DFT results

Crystal & Symmetry & Theory & Remark & Result \\
\hline
I-Cu$_2$S$_4$W & No. 121 & r2SCAN and r2SCAN+rVV10 & signs depend on the cell's orientation & r41 (electronic contribution) -3.08 pm/V; r63 (electronic contribution) -2.13 pm/V \\
GaLiO$_4$Si & No. 33 & r2SCAN & signs depend on the cell's orientation & r33 (electronic contribution) -0.15 pm/V; r23 (electronic contribution) 0.16 pm/V; r13 (electronic contribution) 0.09 pm/V; r42 (electronic contribution) 0.16 pm/V; r51 (electronic contribution) 0.09 pm/V \\